Computed values

When cubic LaSc3O6 (Ia-3) (temperature: 300) is calculated with Boltzmann equation in PET-MAD, on a structure that the potential relaxed and DFT didn't, the mean LTC at 300 K (phonon Boltzmann equation, machine-learned force field) is 1.50 W m-1 K-1, the lattice thermal conductivity along the most conductive direction at 300 K from the Boltzmann transport equation with a machine-learned potential is 1.50 W m-1 K-1, the min. principal κL (300 K, BTE, MLIP) is 1.50 W m-1 K-1, the MLIP-based Boltzmann-transport lattice thermal conductivity anisotropy (highest/lowest direction) at 300 K is 1.00, the directionally averaged lattice thermal conductivity κL of the isotopically pure crystal at 300 K from the phonon BTE with an ML potential is 1.50 W m-1 K-1 and the mean relative phonon linewidth at 300 K (BTE, machine-learning potential) is 7.11 %.
We ran Boltzmann equation in PET-MAD, on a structure that the potential relaxed and DFT didn't on rhombohedral Cu3TaTe3Se (R3m) (temperature: 300) and found that its mean LTC at 300 K (phonon Boltzmann equation, machine-learned force field) is 5.21 W m-1 K-1, its lattice thermal conductivity along the most conductive direction at 300 K from the Boltzmann transport equation with a machine-learned potential is 5.40 W m-1 K-1, its min. principal κL (300 K, BTE, MLIP) is 5.12 W m-1 K-1, its MLIP-based Boltzmann-transport lattice thermal conductivity anisotropy (highest/lowest direction) at 300 K is 1.05, its directionally averaged lattice thermal conductivity κL of the isotopically pure crystal at 300 K from the phonon BTE with an ML potential is 5.27 W m-1 K-1 and its mean relative phonon linewidth at 300 K (BTE, machine-learning potential) is 1.87 %.
We ran Boltzmann equation in PET-MAD, on a structure that the potential relaxed and DFT didn't on tetragonal CdSbP (P41212) (temperature: 300) and found that its mean LTC at 300 K (phonon Boltzmann equation, machine-learned force field) is 4.70 W m-1 K-1, its lattice thermal conductivity along the most conductive direction at 300 K from the Boltzmann transport equation with a machine-learned potential is 5.05 W m-1 K-1, its min. principal κL (300 K, BTE, MLIP) is 4.00 W m-1 K-1, its MLIP-based Boltzmann-transport lattice thermal conductivity anisotropy (highest/lowest direction) at 300 K is 1.26, its directionally averaged lattice thermal conductivity κL of the isotopically pure crystal at 300 K from the phonon BTE with an ML potential is 4.75 W m-1 K-1 and its mean relative phonon linewidth at 300 K (BTE, machine-learning potential) is 1.06 %.
We ran Boltzmann equation in PET-OMat, on a structure that the potential relaxed and DFT didn't on tetragonal CuHg3O4 (P-4) (temperature: 300) and found that its mean LTC at 300 K (phonon Boltzmann equation, machine-learned force field) is 0.84 W m-1 K-1, its lattice thermal conductivity along the most conductive direction at 300 K from the Boltzmann transport equation with a machine-learned potential is 0.96 W m-1 K-1, its min. principal κL (300 K, BTE, MLIP) is 0.60 W m-1 K-1, its MLIP-based Boltzmann-transport lattice thermal conductivity anisotropy (highest/lowest direction) at 300 K is 1.62, its directionally averaged lattice thermal conductivity κL of the isotopically pure crystal at 300 K from the phonon BTE with an ML potential is 0.84 W m-1 K-1 and its mean relative phonon linewidth at 300 K (BTE, machine-learning potential) is 5.50 %.
We ran Boltzmann equation in PET-MAD, on a structure that the potential relaxed and DFT didn't on orthorhombic Pb2PtO6 (Pnnm) (temperature: 300) (remark: without scattering by electrons) and found that its mean LTC at 300 K (phonon Boltzmann equation, machine-learned force field) is 4.47 W m-1 K-1, its lattice thermal conductivity along the most conductive direction at 300 K from the Boltzmann transport equation with a machine-learned potential is 5.42 W m-1 K-1, its min. principal κL (300 K, BTE, MLIP) is 2.87 W m-1 K-1, its MLIP-based Boltzmann-transport lattice thermal conductivity anisotropy (highest/lowest direction) at 300 K is 1.89, its directionally averaged lattice thermal conductivity κL of the isotopically pure crystal at 300 K from the phonon BTE with an ML potential is 4.47 W m-1 K-1 and its lattice thermal conductivity along the a axis at 300 K from the Boltzmann transport equation with a machine learning interatomic potential is 5.12 W m-1 K-1.
When tetragonal PbTiO3 (P4mm) (temperature: 300) is calculated with Boltzmann equation in PET-OMat, on a structure that the potential relaxed and DFT didn't, the mean LTC at 300 K (phonon Boltzmann equation, machine-learned force field) is 4.18 W m-1 K-1, the lattice thermal conductivity along the most conductive direction at 300 K from the Boltzmann transport equation with a machine-learned potential is 5.18 W m-1 K-1, the min. principal κL (300 K, BTE, MLIP) is 2.19 W m-1 K-1, the MLIP-based Boltzmann-transport lattice thermal conductivity anisotropy (highest/lowest direction) at 300 K is 2.36, the directionally averaged lattice thermal conductivity κL of the isotopically pure crystal at 300 K from the phonon BTE with an ML potential is 4.19 W m-1 K-1 and the mean relative phonon linewidth at 300 K (BTE, machine-learning potential) is 4.87 %. Experimentally, PbTiO3 (P4mm) has a thermal conductivity of 2 W/(m K) (single crystal).
When orthorhombic Al2SiO5 (Pbcm) (temperature: 300) is calculated with Boltzmann equation in PET-MAD, on a structure that the potential relaxed and DFT didn't, the mean LTC at 300 K (phonon Boltzmann equation, machine-learned force field) is 22.78 W m-1 K-1, the lattice thermal conductivity along the most conductive direction at 300 K from the Boltzmann transport equation with a machine-learned potential is 32.06 W m-1 K-1, the min. principal κL (300 K, BTE, MLIP) is 17.18 W m-1 K-1, the MLIP-based Boltzmann-transport lattice thermal conductivity anisotropy (highest/lowest direction) at 300 K is 1.87, the directionally averaged lattice thermal conductivity κL of the isotopically pure crystal at 300 K from the phonon BTE with an ML potential is 22.84 W m-1 K-1 and the mean relative phonon linewidth at 300 K (BTE, machine-learning potential) is 0.85 %. Experimentally, Al2SiO5 (sillimanite, Pnma) has a thermal conductivity of 9.092 W/(m K) (298 K).
We ran Boltzmann equation in PET-MAD, on a structure that the potential relaxed and DFT didn't on tetragonal HgGa2SiAs4 (I-42m) (temperature: 300, grain: 50) and found that its mean LTC at 300 K (phonon Boltzmann equation, machine-learned force field) is 8.74 W m-1 K-1, its lattice thermal conductivity along the most conductive direction at 300 K from the Boltzmann transport equation with a machine-learned potential is 9.25 W m-1 K-1, its min. principal κL (300 K, BTE, MLIP) is 7.71 W m-1 K-1, its MLIP-based Boltzmann-transport lattice thermal conductivity anisotropy (highest/lowest direction) at 300 K is 1.20, its directionally averaged lattice thermal conductivity κL of the isotopically pure crystal at 300 K from the phonon BTE with an ML potential is 8.83 W m-1 K-1 and its mean relative phonon linewidth at 300 K (BTE, machine-learning potential) is 0.89 %.
We ran Boltzmann equation in PET-MAD, on a structure that the potential relaxed and DFT didn't on hexagonal GaN (P63mc) (temperature: 300, grain: 20) and found that its mean LTC at 300 K (phonon Boltzmann equation, machine-learned force field) is 213.15 W m-1 K-1, its lattice thermal conductivity along the most conductive direction at 300 K from the Boltzmann transport equation with a machine-learned potential is 213.18 W m-1 K-1, its min. principal κL (300 K, BTE, MLIP) is 213.10 W m-1 K-1, its MLIP-based Boltzmann-transport lattice thermal conductivity anisotropy (highest/lowest direction) at 300 K is 1.00, its directionally averaged lattice thermal conductivity κL of the isotopically pure crystal at 300 K from the phonon BTE with an ML potential is 288.88 W m-1 K-1 and its mean relative phonon linewidth at 300 K (BTE, machine-learning potential) is 0.17 %. When GaN (phase not stated) is measured, the thermal conductivity is 2.3 W/(cm K) (single crystal, 298 K, freestanding, 200 um thick, steady-state four-probe).
We ran Boltzmann equation in PET-MAD, on a structure that the potential relaxed and DFT didn't on rhombohedral Cu3TaTe3S (R3m) (temperature: 300) and found that its mean LTC at 300 K (phonon Boltzmann equation, machine-learned force field) is 4.96 W m-1 K-1, its lattice thermal conductivity along the most conductive direction at 300 K from the Boltzmann transport equation with a machine-learned potential is 5.03 W m-1 K-1, its min. principal κL (300 K, BTE, MLIP) is 4.93 W m-1 K-1, its MLIP-based Boltzmann-transport lattice thermal conductivity anisotropy (highest/lowest direction) at 300 K is 1.02, its directionally averaged lattice thermal conductivity κL of the isotopically pure crystal at 300 K from the phonon BTE with an ML potential is 5.04 W m-1 K-1 and its mean relative phonon linewidth at 300 K (BTE, machine-learning potential) is 2.10 %.
When monoclinic Ba2TiSn2O8 (C2/m) (temperature: 300) is calculated with Boltzmann equation in PET-MAD, on a structure that the potential relaxed and DFT didn't, the mean LTC at 300 K (phonon Boltzmann equation, machine-learned force field) is 4.49 W m-1 K-1, the lattice thermal conductivity along the most conductive direction at 300 K from the Boltzmann transport equation with a machine-learned potential is 5.37 W m-1 K-1, the min. principal κL (300 K, BTE, MLIP) is 3.36 W m-1 K-1, the MLIP-based Boltzmann-transport lattice thermal conductivity anisotropy (highest/lowest direction) at 300 K is 1.60, the directionally averaged lattice thermal conductivity κL of the isotopically pure crystal at 300 K from the phonon BTE with an ML potential is 4.51 W m-1 K-1 and the mean relative phonon linewidth at 300 K (BTE, machine-learning potential) is 3.16 %.
When tetragonal KBeP (P4/nmm) (temperature: 300) is calculated with Boltzmann equation in PET-MAD, on a structure that the potential relaxed and DFT didn't, the mean LTC at 300 K (phonon Boltzmann equation, machine-learned force field) is 9.46 W m-1 K-1, the lattice thermal conductivity along the most conductive direction at 300 K from the Boltzmann transport equation with a machine-learned potential is 12.16 W m-1 K-1, the min. principal κL (300 K, BTE, MLIP) is 4.06 W m-1 K-1, the MLIP-based Boltzmann-transport lattice thermal conductivity anisotropy (highest/lowest direction) at 300 K is 2.99, the directionally averaged lattice thermal conductivity κL of the isotopically pure crystal at 300 K from the phonon BTE with an ML potential is 9.57 W m-1 K-1 and the mean relative phonon linewidth at 300 K (BTE, machine-learning potential) is 1.50 %.